Simulation summary

According to DFT-PBEsol, Ni5 Ta1 [Cmmm] has a cell volume (12 atoms) of 136.8 Å³ and a volume per atom of 11.40 Å³.

At the r2SCAN+rVV10 level, Tl3BaBr5 [P212121] shows a unit-cell volume of 1211 Å³ and a number of atoms in the cell of 36.

According to MACE-MPA-0 (machine-learned potential), Ag4 Au1 Sn1 [C2] has a conventional cell volume of 227.1 Å³, a number of formula units Z of 2 and a volume per atom of 18.92 Å³.

At the PET-OMAD-S (machine-learned potential) level, CsI3 [Pnma] shows a unit-cell volume of 739.4 Å³ and a number of formula units Z of 4.

According to r2SCAN+rVV10, Ag1 Se4 Ta28 Te4 [P$\bar{4}$2m] has a volume of the unit cell (37 atoms) of 733.0 Å³ and a volume per atom of 19.81 Å³.

According to DFT-PBEsol, Al3 Ga1 P3 Sb1 [Cm] has a cell volume of 357.3 Å³ and a number of formula units Z of 2.

According to MS1, Si4 Ta3 Zr3 [Amm2] has a cell volume of 339.1 Å³, a number of formula units Z of 2 and a volume per atom of 16.95 Å³.

According to DFT (r2SCAN), Ag3P [Pm-3m] has a cell volume V of 108.8 Å³ and a number of atoms in the cell of 4.

At the SevenNet-l3i5+D3(BJ) (machine-learned potential) level, Ag2 I6 Li1 Sb1 [P4/m] shows a unit-cell volume of 346.1 Å³ and a number of formula units Z of 1.

According to DFT-PBE, LaCu2 [P6/mmm] has a conventional cell volume (3 atoms) of 61.44 Å³.

According to rev-vdW-DF2, SrLa2Ta2O3N4 [Cmc21] has a cell volume of 682.1 Å³, a number of formula units Z of 4 and a volume per atom of 14.21 Å³.

According to r2SCAN+rVV10, Ge1 In1 Sr1 [Pnma] has a volume of the conventional unit cell (12 atoms) of 325.3 Å³ and a volume per atom of 27.11 Å³.

According to DFT (r2SCAN), CuGa2PSeS [C2221] has a cell volume (Z = 4) of 484.4 Å³.

At the PET-OMat-S (machine-learned potential) level, Ge2 Hf1 Ni1 [P4/nmm] shows a unit cell volume of 128.0 Å³ and a number of atoms in the cell of 8.

According to r2SCAN+rVV10, Bi1 N1 Ni3 [Cmcm] has a volume of the unit cell of 264.4 Å³ and a number of formula units Z of 4.

At the DFT (LDA) level, Hg1 Mg1 S3 Zn1 [P3m1] shows a unit-cell volume of 129.4 Å³ and a number of formula units Z of 1.

At the DFT (r2SCAN) level, Co2 In1 Sm1 [Pmma] shows a cell volume V (8 atoms) of 149.8 Å³.

At the DFT (r2SCAN) level, Sr3IrO5 [P4/mbm] shows a conventional cell volume (Z = 2) of 265.7 Å³.

At the DFT (r2SCAN) level, fcc calcium metal [Fm$\bar{3}$m] shows a conventional cell volume of 173.3 Å³ and a number of atoms in the cell of 4.

At the DFT-PBEsol level, Ga2 S1 Se1 Te1 [Cm] shows a unit cell volume (10 atoms) of 257.8 Å³ and a volume per atom of 25.78 Å³.

At the DFT (r2SCAN) level, As2 Ca2 Mg1 Mn2 O2 [I4/mmm] shows a conventional cell volume of 292.9 Å³ and a number of formula units Z of 2.

According to DFT (r2SCAN), Ni6 Pd2 Sb1 Sn3 [Pmm2] has a cell volume of 192.8 Å³, a number of formula units Z of 1 and a volume per atom of 16.07 Å³.

According to DFT-PBEsol, Bi1 In1 S2 [R3m] has a volume of the conventional unit cell (hexagonal axes) of 309.2 Å³, a number of formula units Z of 3 and a volume per atom of 25.77 Å³.

According to r2SCAN+rVV10, Br3 Cr1 Na1 [C2/c] has a unit cell volume of 498.6 Å³, a number of formula units Z of 4 and a volume per atom of 24.93 Å³.